- double perovskite Ba$_{2}$ZnWO$_{6}$: r2SCAN meta-GGA magnetic moment 0.00 μB/formula unit
- SrBi$_{2}$Te$_{4}$ (R$\bar{3}$m): HSE06+D3 net magnetic moment 0.00 μB/formula unit
- BaFe$_{2}$P$_{2}$ (I4/mmm): r2SCAN meta-GGA total spin moment 0.00 μB per formula unit
- Ta$_{3}$MoS$_{8}$ (R3m): r2SCAN+rVV10 total magnetization 0.95 μB per formula unit
- half-Heusler VCoGe: r2SCAN meta-GGA net magnetic moment 0.00 μB/formula unit
- Ca$_{3}$ZrTiRuO$_{9}$ (Amm2): HSE06 hybrid DFT (remark: another spin order may be lower) M$_{tot}$ per f.u. 2.00 μB
- BaO (Cmcm): r2SCAN meta-GGA net moment 0.00 μB/formula unit
- BiFe$_{2}$AlO$_{6}$ (P4/mmm): r2SCAN meta-GGA (remark: another spin order may be lower) magnetic moment per formula unit 7.02 μB
- Hf$_{3}$MnIr$_{2}$ (P$\bar{3}$m1): r2SCAN meta-GGA net moment 0.00 μB/formula unit
- β-K2SO4-type Cs$_{2}$SeO$_{4}$: r2SCAN meta-GGA total magnetic moment 0.00 μB/formula unit
- Mg3Al2Se6 (R3): r2SCAN+rVV10 net magnetic moment 0.00 μB per formula unit
- UNi$_{4}$In (F$\bar{4}$3m): MGGAC (remark: other calculations of this phase find no net moment) magnetic moment 1.55 μB per formula unit